monoclinic GaSbSe [Pm] | DFT-LDA | cell volume V (6 atoms) 167.9 Å³ | volume per atom 27.98 Å³
tetragonal PbPd7 [I4/mmm] | AM05 | cell volume V 246.3 Å³ | number of atoms in the cell 16 | volume per atom 15.39 Å³
Ti [Im-3m] | PBE+D3(BJ)-ATM+SOC | cell volume V (2 atoms) 32.89 Å³
WPt2Cd [P4/mmm] | DFT-LDA | cell volume V 62.19 Å³ | number of atoms in the cell 4
Ru3Ni2 [P-3m1] | GGA-PBE | cell volume V 69.08 Å³ | number of atoms in the cell 5
rhombohedral bismuth(III) telluride [R-3m] | MACE-MPA-0+D3(BJ) (machine-learned potential) | cell volume V (hexagonal axes) 508.2 Å³ | number of formula units Z 3 | volume per atom 33.88 Å³
rhombohedral ZnCdS2 [R3m] | GGA-PBE | cell volume V (hexagonal axes) 276.6 Å³ | number of formula units Z 3 | volume per atom 23.05 Å³
SiSn [P-6m2] | GFN1-xTB (tight binding) | cell volume V (4 atoms) 109.1 Å³
tetragonal RhNiBaP2 [I-4m2] | r2SCAN+rVV10 | cell volume V 190.0 Å³ | number of atoms in the cell 10
rhombohedral magnesium gallate [R-3m] | HSE | cell volume V (hexagonal axes) 240.9 Å³ | number of formula units Z 3 | volume per atom 11.47 Å³
tetragonal SnAg2BaGe [I4mm] | DFT-LDA | cell volume V 231.9 Å³ | number of atoms in the cell 10
rhombohedral NBT [R3] | r²SCAN | cell volume V (hexagonal axes) 352.6 Å³ | number of atoms in the cell 30
monoclinic HfSeTe [P2/m] | PET-OMAD-S+D3(BJ) (machine-learned potential) | cell volume V 147.9 Å³ | number of atoms in the cell 6
Al3PAs2 [I-4m2] | GFN1-xTB (tight binding) | cell volume V (12 atoms) 258.3 Å³
GdOF [R-3m] | GGA-PBEsol | cell volume V (hexagonal axes, 18 atoms) 244.2 Å³ | volume per atom 13.57 Å³
rhombohedral ordered TiS0.5Se0.5Te [R3m] | r2SCAN+D3(BJ) | cell volume V (hexagonal axes) 430.5 Å³ | number of atoms in the cell 18